Simulation summary

formula, space group, case, measured, theory, result
SrAl2GeO6, "C2/c, No. 15", "N dopant on an O site, 8f site at (0.14, 0.21, 0.7), most favorable growth conditions for the defect", -, r²SCAN with HSE06 band edges, formation energy at the VBM for charge state +1 2.12 eV; formation energy at the VBM for charge state 0 3.27 eV; formation energy at the VBM for charge state -1 6.03 eV
Ag4HgGe2S7, "Cc, No. 9", "F dopant on a S site, 4a site, fractional coordinates 0.39, 0.19, 0.61, growth limit where the defect forms most readily", -, r²SCAN with HSE06 band edges, formation energy with the Fermi level at midgap 0.41 eV
LaSc2Pd2, "I4/mmm, No. 139", -, -, r2SCAN, (ρλ)_max (worst transport axis) 14.8 ×10⁻¹⁶ Ω m²
CoSnS, "P21/c, No. 14", T/K = 600, -, r2SCAN, 3rd-order/2nd-order force ratio in percent for thermal displacements with classical statistics 22; percentage contribution of four-phonon processes to the scattering of heat-carrying phonons 4; coherence contribution to lattice thermal conductivity in percent 3
Y2MoO6, "I41/acd, No. 142", T/K = 300, -, r2SCAN, κ_L ∥ a (within one 100 nm grain) 2.9 W/m·K; lattice thermal conductivity along the b axis within a single 100 nm grain 2.9 W/m·K; κ_L ∥ c (within one 100 nm grain) 1.4 W/m·K
In2AlAsSe3, "Cm, No. 8", n-type carriers, -, HSE06+SOC, absolute Seebeck coefficient S(T = 300 K) at doping level N = 1e+18 cm⁻³ -257 uV/K; absolute Seebeck coefficient S(T = 300 K) at doping level N = 1e+19 cm⁻³ -97 uV/K; absolute Seebeck coefficient S(T = 300 K) at doping level N = 1e+20 cm⁻³ -27 uV/K
C13H15NO4Zn, "P-1, No. 2", -, -, HSE06, calculated band-gap energy 3.12 eV
P31c Si3N4(10-10) on Fd-3m Si(110), -, -, "the interface of Si with Si3N4 (amorphous): valence band offset = 1.8 eV (in size), conduction band offset = 2.1 eV (Si3N4's edge is the higher, film)", r²SCAN+rVV10 with HSE06 band edges, VBO (Si3N4 − Si) -2.17 eV; CBO (Si3N4 − Si) 2.86 eV
calcium nitride (Ca3N2), "Pbcn, No. 60", -, Ca3N2 (Ia-3): density = 2.63 g/cm³ (288 to 298 K), r2SCAN, energy above the convex hull 32 meV per atom; atomisation energy per atom 4.09 eV/atom; theoretical density 2.83 g/cm^3
HfZrAs, "Pnma, No. 62", -, -, r2SCAN, partial DOS of Hf 5d states at E_F per eV and Hf atom 1.10; partial DOS of Zr 4d states at E_F per eV and Zr atom 0.73; partial DOS of As 4s states at E_F per eV and As atom 0.011; partial DOS of As 4p states at E_F per eV and As atom 0.077
GaPO2S2, "P1, No. 1", -, -, r2SCAN, m_e* at 17° from [111] 0.43 m_0; m_e* at 22° from [10−1] 2.0 m_0; electron effective mass at 14° from the b axis 2.9 m_0
α-Pt2Si(100) on a cubic RbI(100) substrate, -, -, -, r²SCAN+rVV10, minimum distance across the interface d_min 2.85 Å; interface dipole (ID) 2.10 eV